Simulation summary

Ca2Zn4InGe3 [P-4m2] by r2SCAN -> ΔHf -0.38 eV atom⁻¹
a-GaSe (atomic ratio Ga:Se = 24:76) by r2SCAN+rVV10 (remark: a learned potential made the glass) -> specific heat capacity in the harmonic approximation at 500 K 0.319 J/(g K), specific heat capacity in the harmonic approximation at 600 K 0.321 J/(g K)
GdFe6Ga6 [Immm] by r2SCAN -> G 70.1 GPa, modulus of elasticity in tension 177 GPa, Poisson's ratio ν 0.26, density 8.14 g/cm3, hydrostatic bulk modulus 125 GPa, universal elastic anisotropy (AU) 0.37
Pnma GdScO3(001)/Pnma LaScO3(100) heterostructure by r2SCAN+rVV10 with HSE06 band edges (remark: 4f levels left out) -> valence band lineup (GdScO3 measured from LaScO3) 0.0728 eV, conduction band lineup (GdScO3 measured from LaScO3) 0.516 eV
La2Mg6Sn3 [P-62m] by r2SCAN -> volume per atom 26.5 Å3/atom
Ta [Im-3m] by r2SCAN -> elastic modulus C33 275 GPa, elastic modulus C44 76.7 GPa, elastic modulus C66 76.7 GPa; vs experimental value: C44 = 82 GPa (single crystal, 300 K)
Pd4Ge [P-1] by r2SCAN -> orbital-resolved DOS at EF for Pd 4d (eV⁻¹ per Pd atom) 0.38, orbital-resolved DOS at EF for Ge 4s (eV⁻¹ per Ge atom) 0.12, orbital-resolved DOS at EF for Ge 4p (eV⁻¹ per Ge atom) 0.39
Pd6Ag3AuSn2 [Cm] by r2SCAN -> density 11.68 g/cm3, nearest-neighbor distance averaged over all atoms 2.764 Å, lattice parameter a 8.538 Å, b 7.484 Å, unit-cell edge length c 6.568 Å, interaxial angle β in the conventional cell 108.9 degrees
HfZr2Fe2Pd2As4 [Pm] by r2SCAN -> ωp 1.27 eV, √⟨v_F²⟩ 2.65 ×10⁵ m/s, resistivity–mean free path product (ρλ) 85.7 ×10⁻¹⁶ Ω m², ħω_p,min 0.85 eV, maximum plasma energy ħω_p 1.53 eV, ρ0λ along the best axis 60.5 ×10⁻¹⁶ Ω m²
Hf8Co3Pd [C222] by r2SCAN -> net magnetization 0.07 μ_B/atom
SnZnSSe, 2D slab by r2SCAN (remark: doubtful) -> electron affinity (EA) 3.82 eV
Y2CoPtO6 [P2_1/c] by r2SCAN+U -> valence-band effective DOS at 300 K 4e+19 cm⁻³, spacing between the uppermost valence band and the next one of like spin 0.00 eV, energy distance to the opposite-spin VBM 0.14 eV
full-Heusler Fe2TaAl by r2SCAN -> electron density-of-states effective mass 6.4 mₑ, effective density of states at the conduction band edge at 300 K 4.1e+20 cm⁻³, energy separation to the next conduction band 0.00 eV, hole eff. mass 0.86 mₑ, valence-band density-of-states effective mass 1.6 mₑ, valence-band effective DOS at 300 K 5.3e+19 cm⁻³
Ba2Pt3AuBi4 [P-4m2] by r2SCAN+rVV10 -> unscreened Drude plasma energy 3.87 eV, lowest of the three principal unscreened plasma energies 2.39 eV, energy of the lowest-lying plasmon 11.07 eV, localized surface plasmon resonance quality factor −ε1/ε2 at 633 nm 0.15, solar energy absorption of an opaque layer 44 %, visible light transmittance of a 10 nm film 34 %
BaAl4S7 [Pmn2_1], T = 600 K by r2SCAN -> intragranular κ_lat along the a axis (grain size 100 nm) 0.56 W/(m·K), intragrain lattice thermal conductivity along b for a grain size of 100 nm 0.72 W/(m·K), single-grain lattice thermal conductivity κl (c axis, 100 nm grain) 0.90 W/(m·K)
Y2Rh3IrSi4 [P-4m2] by r2SCAN -> orbital-resolved DOS at EF for Y 4d (eV⁻¹ per Y atom) 0.80, orbital-resolved DOS at EF for Rh 4d (eV⁻¹ per Rh atom) 0.41, orbital-resolved DOS at EF for Ir 5d (eV⁻¹ per Ir atom) 0.31, orbital-resolved DOS at EF for Si 3p (eV⁻¹ per Si atom) 0.37
tetragonal SrSnO3, fluorine-on-oxygen substitution, Wyckoff site 4a, (x, y, z) = (0, 0, 0.25), atomic chemical potentials minimizing the defect formation energy by r2SCAN with HSE06 band edges -> E_f(q = +1, EF = E_VBM) -2.14 eV, E_f(q = 0, EF = E_VBM) 1.33 eV
PtSi3As2 [P1], As vacancy, site 1a at 0.94 0.56 0.59 by r2SCAN with HSE06 band edges (remark: further charges may be stable) -> spectral width of the emission at T = 300 K (h⁺ capture, initial q = -1) 0.22 eV
P6/mmm HfB2(0001) on a P-1 Mg2V2O7(001) substrate by r2SCAN+rVV10 -> minimum interfacial distance 2.11 Å, interface dipole Δ 0.50 eV
La2RhPdB2N2 [P-4m2] by r2SCAN -> density 7.836 g/cm3, nearest-neighbor distance averaged over all atoms 1.908 Å, lattice parameter a 3.870 Å, unit-cell edge length c 7.597 Å, mean bond length between the Pd site and its 4 nearest neighbours 2.252 Å
InSnSb [Cm] by r2SCAN+rVV10 -> normalized first moment of the occupied Sn 5p projected density of states about EF -3.18 eV, antimony 5s occupation number per atom 1.6, normalized first moment of the occupied Sb 5s projected density of states about EF -9.18 eV, antimony 5p occupation number per atom 3.2, normalized first moment of the occupied Sb 5p projected density of states about EF -3.07 eV
LiTl2MnCl6 [P-3m1] by r2SCAN -> average spin moment ms per Mn site including the moments it induces 3.99 Bohr magnetons
trirutile Ta2VO6 by r2SCAN+U -> coefficient of thermal expansion (CTE) in the a direction at 300 K 2.2 ppm/°C, thermal expansion coefficient along the b axis at 300 K 2.2 ppm/°C, αc(300 K) 8.1 ppm/°C
ordered Cs0.5K0.5BaSb [P-3m1], 1/1 superlattice by HSEsol -> harmonic mean of the directional hole effective masses 0.178 mₑ, arithmetic mean of the Voigt and Reuss shear moduli 15.71 GPa, Hill Young's modulus EH 38.79 GPa, maximum zone-centre vibrational frequency of the computational cell 112.4 cm^-1, VRH Poisson's ratio 0.234, vL (polycrystal) 3.044 km/s
ordered Mg0.2Hg0.8O [I4/m], in the unit cell of MgCd4O5 by r2SCAN -> density of electronic states g(E) within roughly 0.2 eV on either side of the Fermi level 0.229 states/eV per atom
MgCdZn4Te6 [P3m1] by GW (G0W0@r2SCAN) -> theoretical band gap 2.11 eV
Sc6ZrIn [P4/mmm] by r2SCAN -> density of states at the Fermi level 0.87 per eV per atom
IrBi2 [P2_1/c], positive charge carriers (holes) by HSE06 with spin–orbit coupling -> (PF/τ)_max (300 K) 19 ×10¹⁰ W/(m K² s), (PF/τ)_max (600 K) 50 ×10¹⁰ W/(m K² s), (PF/τ)_max (900 K) 71 ×10¹⁰ W/(m K² s)
KEuF4 [Pnma] by r2SCAN -> magnetic moment on the europium atom 5.88 Bohr magnetons
CdMnTe2 [Pmm2] by PBEsol (remark: not the ground state) -> softest optical mode frequency at q = 0 (negative if unstable) 24.96 cm^-1
Y3Pd2Pt [P2_1/m] by r2SCAN -> volume per atom 22.2 Å3/atom
ordered CdSe0.75S0.25 [Pmn2_1], fluorine-on-sulfur substitution by HSE06 -> (1+/0) thermodynamic transition level above the valence band edge 1.70 eV, (1+/0) thermodynamic transition level below the conduction band edge 0.02 eV